First-principles data

We ran PBE+D3(BJ) on a 2D form of BiSb3Te6 (Pm, No. 6) (2 layers) and found that its energy of cleavage is 0.5 J/m².
We ran PBE+D3(BJ) on a 2D form of CuGaI4 (C2/m, No. 12) (1 layer) and found that its energy of cleavage is 0.3 J/m².
We ran MACE-MPA-0+D3(BJ) (machine-learned potential) on a sheet of Al2SeS (R3m) (4 layers) and found that its energy of cleavage is 0.2 J/m².
When a sheet of In3GaTe2Se2 (Cm) (2 layers) is calculated with PBE+D3(BJ), the energy of cleavage is 0.3 J/m².
When a 2D form of Ge2CO2 (I-4m2, No. 119) (4 layers) is calculated with MACE-MPA-0+D3(BJ) (machine-learned potential), the energy of cleavage is 0.8 J/m².
When a 2D form of C (R-3m, No. 166) (3 layers) is calculated with rev-vdW-DF2, the energy of cleavage is 0.4 J/m².
When a 2D form of 2H-MoTe2 (2 layers) is calculated with rev-vdW-DF2, the energy of cleavage is 0.4 J/m².
When a 2D form of Mo4SSe7 (Cm, No. 8) (1 layer) is calculated with r2SCAN+D3(BJ), the energy of cleavage is 0.4 J/m².
We ran LDA on a 2D form of Bi2Te2S (R3m, No. 160) (2 layers) and found that its energy of cleavage is 0.4 J/m².
When a 2D form of rhombohedral BiI3 (2 layers) is calculated with LDA, the energy of cleavage is 0.1 J/m².
We ran PET-OMAD-S+D3(BJ) (machine-learned potential) on a 2D form of BiSbS3 (P21/m, No. 11) (1 layer) and found that its energy of cleavage is 0.6 J/m².
We ran PBE+D3(BJ) on a sheet of In2TeSe (R3m) (1 layer) and found that its energy of cleavage is 0.3 J/m².